Calculated properties

DFT-PBEsol predicts that K₂Cd₁₇ in R-3m (wavelength: 633, thickness: 10) has a smallest principal plasma frequency ħω_p of 4.37 eV, an intermediate-to-maximum principal plasma frequency ratio of 0.92, a reflectance at 633 nm of 81 %, a Q_LSP (−ε′/ε″) at 633 nm of 1.57, a CIELAB L* of 92 and a CIELAB a* of 0.00.